Computed values

We ran DFT (r2SCAN) on SrMg₂ZnSn (I4mm, no. 107) and found that its hull distance is 63 meV atom⁻¹, its cohesion energy is 2.38 eV atom⁻¹, its D(E_F) is 0.34 per eV per atom, its Sommerfeld constant without mass enhancement is 3.95 mJ/(mol K²), its calculated density is 4.12 g/cm³ and its ΔH_f (incl. SOC) is -0.388 eV atom⁻¹. When TiIrAl (P6̄2m, no. 189) is calculated with DFT (r2SCAN), the hull distance is 17 meV atom⁻¹, the cohesion energy is 6.08 eV atom⁻¹, the D(E_F) is 0.18 per eV per atom, the Sommerfeld constant without mass enhancement is 1.29 mJ/(mol K²), the calculated density is 9.80 g/cm³ and the ΔH_f (incl. SOC) is -0.944 eV atom⁻¹. When Ti4AgAu5 (Cmmm) is calculated with PBEsol+DMFT, the electronic specific heat coefficient is 42.59 mJ/(mol K²). When a (110) slab of TaW₂Mo (Fm3̄m, no. 225) (4.5 Å film) is calculated with PBEsol+DMFT, the electronic specific heat coefficient is 8.100 mJ/(mol K²). When Li₆Sr₃Nb₂O₁₁ (Pmma, no. 51) is calculated with DFT (r2SCAN), the S_vib(50 K) is 20 J/(mol K), the S_vib(100 K) is 88 J/(mol K), the S_vib(200 K) is 257 J/(mol K), the S_vib(298 K) is 409 J/(mol K), the S_vib(600 K) is 741 J/(mol K) and the S_vib(1000 K) is 1010 J/(mol K). When Mg₂Ru₅GaP₂ (P4/mbm, no. 127) is calculated with DFT (r2SCAN), the hull distance is 0.0 meV atom⁻¹, the cohesion energy is 4.94 eV atom⁻¹, the D(E_F) is 0.55 per eV per atom, the Sommerfeld constant without mass enhancement is 12.9 mJ/(mol K²) and the calculated density is 7.99 g/cm³. We ran DFT (r2SCAN) on Eu₃SiO₆ (Cmc2₁, no. 36) and found that its hull distance is 0.0 meV atom⁻¹, its cohesion energy is 6.12 eV atom⁻¹, its D(E_F) is 0.99 per eV per atom, its Sommerfeld constant without mass enhancement is 23.2 mJ/(mol K²) and its calculated density is 6.74 g/cm³. When Mg₂NiN₂ (Fmmm, no. 69) is calculated with PBEsol+DMFT, the electronic specific heat coefficient is 13.425 mJ/(mol K²). We ran PBEsol+DMFT on AgCu₂GaS₄ (Pmn2₁, no. 31) (-2% uniaxial strain along [001]) and found that its electronic specific heat coefficient is 16.408 mJ/(mol K²). When CeCoCd (Cmcm, no. 63) is calculated with DFT (r2SCAN), the hull distance is 72 meV atom⁻¹, the cohesion energy is 3.43 eV atom⁻¹, the D(E_F) is 0.60 per eV per atom, the Sommerfeld constant without mass enhancement is 4.26 mJ/(mol K²) and the calculated density is 8.69 g/cm³. We ran r2SCAN, harmonic, at constant volume on Ni₄Ga₃Ge (R3, no. 146) and found that its C_v (r2SCAN, harmonic, T = 298 K) is 186.4 J/(mol K). We ran PBEsol+DMFT on NbNiCo₄ (F4̄3m, no. 216) and found that its electronic specific heat coefficient is 70.56 mJ/(mol K²). We ran DFT (r2SCAN) on NiIn with Cu on 6 of 12 Ni sites and Zn on 4 of 12 In sites and found that its volumetric change from elements to compound is -1.09 %, its enthalpy of formation from the elements is -0.120 eV/atom and its ΔE vs. competing phases is 0.048 eV/atom. We ran DFT (r2SCAN) on SrCu₅Au₇ (Imm2, no. 44) and found that its hull distance is 26 meV atom⁻¹, its cohesion energy is 3.70 eV atom⁻¹, its D(E_F) is 0.26 per eV per atom, its Sommerfeld constant without mass enhancement is 7.8 mJ/(mol K²), its calculated density is 13.79 g/cm³ and its ΔH_f (incl. SOC) is -0.222 eV atom⁻¹. We ran r2SCAN+U+rVV10 on Na2PbMnBr8 (P2/m) and found that its hull distance is 87 meV atom⁻¹, its D(E_F) is 0.29 per eV per atom, its Sommerfeld constant without mass enhancement is 8.3 mJ/(mol K²), its calculated density is 4.44 g/cm³ and its ΔH_f (incl. SOC) is -1.071 eV atom⁻¹. We ran DFT (r2SCAN) on Sr₃Sn₂Si₂ (Immm, no. 71) and found that its hull distance is 89 meV atom⁻¹, its cohesion energy is 3.58 eV atom⁻¹, its D(E_F) is 0.51 per eV per atom, its Sommerfeld constant without mass enhancement is 8.47 mJ/(mol K²), its calculated density is 4.44 g/cm³ and its ΔH_f (incl. SOC) is -0.547 eV atom⁻¹.